Ta₆C₃N [R3] was studied in r²SCAN, where its ε′(633 nm) equals 4.3 and its absorptive part ε_2 of the complex permittivity for 633 nm light equals 23.
AlGa₆ [P4/mmm] was studied in r²SCAN, where its Drude plasma frequency equals 9.16 eV, its v_F,rms equals 12.8 ×10⁵ m/s, its bulk resistivity × electron mean free path equals 7.84 ×10⁻¹⁶ Ω m², its minimum plasma frequency equals 8.48 eV, its maximum plasma energy ħω_p equals 9.48 eV and its ρλ product along the best axis equals 7.27 ×10⁻¹⁶ Ω m².
Within HSE06, Ga₃RuMg₂ [R3̄m] (-1% isotropic strain within the (0001) plane) is found to have a density of states within about 0.2 eV of the Fermi energy of 0.274 states/eV per atom, a total energy per atom referenced to zero strain of 1.821 meV per atom and a mean biaxial stress (tension positive) of -1.879 GPa.
Within r²SCAN, NiAs-type MgSe (remark: without LO-TO splitting) is found to have a highest Γ-point phonon frequency of 374 cm⁻¹.
Hole transport in Cd₂GeAs₄ [Pnma] was studied in HSE06+SOC, where its peak relaxation-time-normalized power factor at 300 K with S at least 100 μV K⁻¹ in absolute value equals 3.0 ×10¹⁰ W/(m K² s) and its peak relaxation-time-normalized power factor at 600 K with S at least 100 μV K⁻¹ in absolute value equals 17 ×10¹⁰ W/(m K² s).
Within B1WC, F [I4/m] is found to have a theoretical band gap of 5.9 eV.
A Sb antisite on the In site (Sb_{In}) in ordered In₀.₅Al₀.₅Sb [I4̄2d] was studied in r²SCAN+rVV10 with HSE06 band edges (remark: further charges may be stable), where its zero-phonon line energy E_ZPL for capture of an electron by the defect with charge +1 equals 0.67 eV, its d_FC (electron capture, initial charge state +1) equals 0.11 eV, its average phonon energy ⟨ħω⟩ for electron trapping at a defect of charge +1 equals 24 meV, its lower bound on the HR factor for electron capture at charge +1 equals 4.6, its classical NMP barrier (e⁻ capture, initial charge state +1) equals 0.74 eV and its emission peak energy for radiative electron capture in charge state +1 equals 0.56 eV.
Within PBEsol, AlPd₆Sb [Cmmm] (remark: doubtful: it relaxed to a cell whose proportions differ from the given one's by over 8%) is found to have a theoretical band gap of 0.0 eV.
Within MACE-MPA-0 (machine-learned potential), Mg₂Zr₃ [R3̄m] is found to have a lowest q = 0 optical phonon frequency ν_opt (minus sign if imaginary) of 105.4 cm⁻¹.
Within r²SCAN, Reuss's bound at 300 K, Rh₅SrP₂ [Immm] is found to have a bulk modulus in the Reuss approximation at T = 300 K from the r2SCAN meta-GGA of 153.1 GPa.
Within r²SCAN, Mg₂CaRb₃F₉ [P3̄m1] is found to have an E_above_hull of 3 meV per atom, a cohesive energy of 4.65 eV/atom and a calculated density of 3.92 g/cc.
CuHf₅Sb₃ [P6₃/mcm] was studied in r²SCAN, where its C11 equals 241 GPa, its C12 equals 88.9 GPa, its C13 equals 65.4 GPa, its C33 equals 271 GPa and its C44 equals 59.3 GPa.